Calculated properties

We ran r2SCAN meta-GGA on LaNi3Pt2 [Cmmm] and found that its E_hull is 0.0 meV atom⁻¹, its E_coh per atom is 5.48 eV per atom, its total density of states (TDOS) at EF is 0.64 per eV per atom, its bare electronic specific heat coefficient γ is 9.06 mJ/(mol K²), its ρ is 12.31 g cm⁻³ and its formation energy with SOC is -0.598 eV per atom.

We ran r2SCAN meta-GGA on Ni2Pt5Ga [Pbam] and found that its E_hull is 22 meV atom⁻¹, its E_coh per atom is 5.35 eV per atom, its total density of states (TDOS) at EF is 0.62 per eV per atom, its bare electronic specific heat coefficient γ is 11.60 mJ/(mol K²), its ρ is 17.12 g cm⁻³ and its formation energy with SOC is -0.264 eV per atom.